DFT-HSE06 run on CoNiW2Sb4 (space group P-3m1) finished: unit cell volume = 145.2 Å³, number of atoms in the cell = 8
PET-MAD-S 1.6 (machine-learned potential) run on Sr2Ca2SbBiSe (space group I4mm) finished: cell volume V = 496.1 Å³, number of atoms in the cell = 14
DFT-PBEsol run on Mn6Te5S (space group R3) finished: cell volume (hexagonal axes) = 730.1 Å³, number of formula units Z = 3
DFT-r2SCAN run on ZnMoO4 (zinc molybdate) (space group P21/c) finished: volume of the conventional unit cell (24 atoms) = 627.3 Å³